Compound	Symmetry	Theory	Result
dolomite-type MgSn(BO3)2	-	PBE0	cell volume V (hexagonal axes, 30 atoms) 287.4 Å³; volume per atom 9.580 Å³
β-As4S4	C2/c	HSE06+D3	unit cell volume 744.3 Å³; number of atoms in the cell 32